Simulation summary

| Compound | Symmetry | Theory | Bulk modulus B [GPa] |
|---|---|---|---|
| La₃Au₄Si₂ | C2/m | DFT-r2SCAN | 91 |
| BeZn₂STe₂ | P6₃mc | DFT-PBEsol | 60 |
| Na₂MnP₅O₁₅ | P2₁/m | r2SCAN+U | 37 |
| TaMoCo₈Al₂ | P3m1 | DFT-PBEsol | 242 |
| Tl2CoMnO6 | P21/c | r2SCAN+U | 174 |
| SrYAgTe₃ | P2₁/m | r2SCAN+rVV10 | 40 |
| SrCu | P6₃/mmc | r2SCAN+rVV10 | 26 |
| MgPt6Zn5 | Immm | DFT-r2SCAN | 186 |
| Nb₂MnSi₃ | P6₃/mmc | DFT-r2SCAN | 211 |
| Zr₅Ga₂C₃ | R-3m | DFT-r2SCAN | 147 |
| Y₆PS₅ | C2/m | DFT-r2SCAN | 95 |
| K3Sc2AlSb3H3 | R3 | DFT-HSE06 | 22 |
| Fe₂CuAlC | P4/mmm | PET-OMat-S (machine-learned potential) | 190 |
| Dy₂Fe₂Si₂C | C2/m | DFT-r2SCAN | 110 |
| WMoPt2 | P4/mmm | DFT-PBEsol | 312 |
| WCo4Al3 | I4/mmm | SevenNet-l3i5 (machine-learned potential) | 201 |